Compound & Space group & System & Theory & Remark & Result & experiment \\
\hline
potassium cadmium plutonium oxide K3Cd2PuO6 & C2/m, #12 & - & r2SCAN & - & E_hull 4 meV/atom; atomisation energy per atom 4.06 eV per atom; density ρ 6.12 g/cm^3; heat of formation with spin-orbit effects included -2.003 eV per atom & - \\
V3Fe intermetallic & Pm-3n, #223 & (110)-oriented surface, top layer a half layer of V, then V and Fe & r2SCAN & - & perpendicular relaxation of the outermost vanadium atoms away from the slab's central plane -0.31 Å & - \\
Sc3AsSeS & Imm2, #44 & (001)-plane biaxial strain: -1.5% & SCAN & - & N(E) within ~0.2 eV of EF 0.432 states/eV per atom & - \\
Ti3Co5 intermetallic & Cmmm, #65 & - & r2SCAN & - & total magnetic moment per atom 0.64 μB per atom & - \\
Ti(AsO4)F & C2/c, #15 & - & r2SCAN+SOC & - & spin splitting of the valence band 0.00 meV; linear spin-splitting coefficient for holes 0.00 eV Å; spin-orbit-induced spin splitting in the conduction band 0.00 meV; linear spin-splitting coefficient of the conduction band 0.00 eV Å & - \\
yttrium copper manganese sulfide Y4Cu6MnS10 & P-1, #2 & - & r2SCAN & - & cell volume per atom 17.9 Å3/atom & - \\
GeSe & - & Ge-site Al (Al(Ge)) in a sheet, dopant: Al, 3.7% & r2SCAN+rVV10 & - & total spin magnetic moment of the cell 1 μB; highest spin magnetic moment among all atomic sites 0.255 μB & - \\
Sc4BBi2 & I4/mmm & - & r2SCAN & - & stiffness matrix element C11 157 GPa; stiffness matrix element C12 22.7 GPa; stiffness matrix element C13 25.5 GPa; stiffness matrix element C33 161 GPa; stiffness matrix element C44 23.6 GPa; stiffness matrix element C66 43.8 GPa & - \\
Y4CTe3 & Cmmm & - & r2SCAN+rVV10 & - & density of states at the Fermi level with spin-orbit coupling 0.32 per eV per atom & - \\
SrAgSn4 & P21/m & - & r2SCAN & - & Ag 4d PDOS per atom integrated over occupied states 9.8; occupied Ag 4d band center relative to the Fermi level -5.63 eV; Sn 5s PDOS per atom integrated over occupied states 1.7; occupied Sn 5s band center relative to the Fermi level -7.03 eV; Sn 5p PDOS per atom integrated over occupied states 2.7; occupied Sn 5p band center relative to the Fermi level -2.94 eV & - \\
terbium iridium germanide Tb3Ir2Ge3 & Cmcm, #63 & - & r2SCAN & - & interband ε2 at 0.5 eV 42; interband ε2 at 0.75 eV 39; interband ε2 at 1 eV 22; interband ε2 at 1.25 eV 21; interband ε2 at 1.5 eV 18; interband ε2 at 2 eV 14 & - \\
calcium manganese molybdenum oxide CaMnMo2O8 & I-4m2, #119 & - & r2SCAN+U shifted to the HSE06 gap & - & long-wavelength refractive index 2.00; ε∞ 4.00; refractive index at 589 nm 2.05; long-wavelength birefringence 0.088; refractive-index anisotropy at 589 nm 0.095; Abbe value 29 & - \\
Ni4Au2Ag3 intermetallic & C2/m, #12 & - & PBEsol & - & ΔHf 0.17 eV per atom & - \\
TiTa5Nb4 intermetallic & C2/m, #12 & - & r2SCAN & - & density of states at the Fermi level with spin-orbit coupling 1.44 per eV per atom; atomisation energy per atom including spin-orbit effects 6.75 eV per atom & - \\
neodymium manganese oxide Nd5Mn2O12 & C2/m, #12 & - & r2SCAN+U & - & minimum Mn–O interatomic distance 1.88 Å; minimum Nd–O interatomic distance 2.37 Å & - \\
Y2ScInS6 & R3 & - & r2SCAN & - & rigidity modulus 26.6 GPa; Young's modulus E 71.7 GPa; Poisson's ratio 0.35; density ρ 3.75 g/cm^3; bulk modulus (K) 76.9 GPa; Ranganathan–Ostoja-Starzewski anisotropy index 0.11 & - \\
Ac(SH)S & P21/c & - & r2SCAN+rVV10 & - & cell volume per atom 24.9 Å3/atom & - \\
ordered GaSb0.25As0.75 & P-43m, #215 & - & HSE06 & - & theoretical energy gap 0.83 eV & GaSb0.25As0.75 (alloy, F-43m): band gap = 1.08 eV (film, 300 K, photoemission) \\
Cs (110)/Li3N (10-10) junction & - & - & r2SCAN+rVV10 & this method failed a lab check: work of separation & work of separation 0.187 J m⁻² & - \\
BaGdNiFeO5 & P4mm, #99 & - & r2SCAN+U & - & E_hull 33 meV/atom; density ρ 6.97 g/cm^3 & - \\
HfCoGa2 intermetallic & Cmcm, #63 & - & PBEsol & - & N(E) within ~0.2 eV of EF 0.448 states/eV per atom; Voigt–Reuss–Hill shear modulus 78.48 GPa; Hill-averaged Young's modulus 201.9 GPa; νH 0.286; polycrystalline longitudinal sound velocity 4.962 km s⁻¹; polycrystalline transverse sound velocity 2.716 km s⁻¹ & - \\
BaAu2Zn9 intermetallic & I41/amd, #141 & - & r2SCAN & - & ΔHf -0.29 eV per atom & - \\
SrCa3Ge2 & Pmc21 & Sr vacancy & r2SCAN with HSE06 band edges & further charges may be stable & unpaired-spin count for q = +1 1; unpaired-spin count for q = -2 0.00 & - \\
Y3Pt2Sn3 intermetallic & P-62m, #189 & - & r2SCAN & - & (ρλ)_max (worst transport axis) 24.5 ×10⁻¹⁶ Ω m² & - \\